| Compound | Symmetry | Theory | Result |
|---|---|---|---|
| SrMnBi₂ | I4̄m2, No. 119 | GGA-PBEsol | unit cell volume 453.6 Å³; number of atoms in the cell 16; volume per atom 28.35 Å³ |
| TaZrWMo | P4mm, No. 99 | SCAN+rVV10 | unit cell volume (4 atoms) 69.27 Å³ |
| hexagonal close-packed Al | - | GGA-PBEsol | unit cell volume 32.65 Å³; number of atoms in the cell 2 |
| In₇As₂Sb₅ | R3m, No. 160 | PET-OMAD-S+D3(BJ) (machine-learned potential) | unit cell volume (hexagonal axes) 1328 Å³; number of formula units Z 3 |
| Na₂GeO₂Te | P2₁, No. 4 | r²SCAN | unit cell volume 260.2 Å³; number of atoms in the cell 12 |
| V₈Cr₄Ni₃Si | Cmmm, No. 65 | r²SCAN | unit cell volume (32 atoms) 396.5 Å³; volume per atom 12.39 Å³ |
| Lu₂HfRe₅Al | C2/c, No. 15 | r²SCAN | unit cell volume 633.2 Å³; number of atoms in the cell 36 |
| SnSSe | I212121 | PET-OMAD-S (machine-learned potential) | unit cell volume (Z = 4) 345.3 Å³; volume per atom 28.77 Å³ |
| α-ZnC₂O₄·2H₂O | - | r²SCAN | unit cell volume 491.4 Å³; number of formula units Z 4; volume per atom 9.450 Å³ |
| Ta4V4FeCo3 | P422 | GGA-PBEsol | unit cell volume 330.1 Å³; number of atoms in the cell 24 |
| Cd20PdSe21 | C2/m | HSE | unit cell volume (Z = 2) 1938 Å³ |
| SrMgBiI | R3̄m, No. 166 | r2SCAN+rVV10 | unit cell volume (hexagonal axes, Z = 6) 883.2 Å³ |
| ScVB₄ | Immm, No. 71 | HSE | unit cell volume 103.6 Å³; number of atoms in the cell 12 |
| Rb2KRhF6 | Fm-3m | GGA-PBE | unit cell volume (40 atoms) 745.2 Å³ |
| LiHfIrSn | F4̄3m, No. 216 | GGA-PBEsol | unit cell volume (Z = 4) 260.4 Å³; volume per atom 16.27 Å³ |
| AgZnPO₄ | I4̄, No. 82 | GGA-PBEsol | unit cell volume (Z = 2) 188.6 Å³ |